Computed values

formula  symmetry  functional  result
W2CoNiAl4  P4mm  r2SCAN  volume of the conventional unit cell 107.1 Å³; number of atoms in the cell 8
PbZnO₃  #148  PET-OMat-S+D3(BJ) (machine-learned potential)  unit cell volume (hexagonal axes, 30 atoms) 377.2 Å³; volume per atom 12.57 Å³
body-centered cubic niobium  -  PBEsol  unit cell volume 34.90 Å³; number of atoms in the cell 2
SrLi₂Se₂  #164  r²SCAN+rVV10  conventional cell volume 114.5 Å³; number of atoms in the cell 5; volume per atom 22.89 Å³
ordered PbS₀.₇₅Te₀.₂₅  #12  r2SCAN  cell volume (16 atoms) 456.7 Å³; volume per atom 28.55 Å³
TiHfSrBaO₆  #25  SevenNet-0 (machine-learned potential)  cell volume (10 atoms) 137.7 Å³; volume per atom 13.77 Å³
Ti₂HfCr₃In₂Tl₄Se₁₆  #5  r2SCAN  unit-cell volume (56 atoms) 1515 Å³
AgIn3As2Se2  P-4m2  HSEsol  cell volume (Z = 1) 219.3 Å³
Hf₂O  #58  HSE12s  cell volume V 91.65 Å³; number of formula units Z 2
Gd2Cu2Pb  P4/mbm  PBE+U  unit cell volume (Z = 2) 227.3 Å³
Ti₅Ta₂  #139  PBEsol  unit cell volume 235.8 Å³; number of atoms in the cell 14
triclinic copper tungstate  -  PET-OMAD-S (machine-learned potential)  conventional cell volume 132.3 Å³; number of formula units Z 2; volume per atom 11.02 Å³